First-principles data

At the r2SCAN+rVV10 level, monolayer bismuth oxyiodide/gallium(010) shows a unrelaxed work of separation of 0.263 J/m², a spacing of 3.494 Å and a work function of the contact of 4.889 eV.
According to SCAN, AgIrPt4Al8 (space group P2/m, monoclinic) (remark: doubtful: it includes the strain energy of another functional's geometry) has a formation energy of -1.08 eV/atom.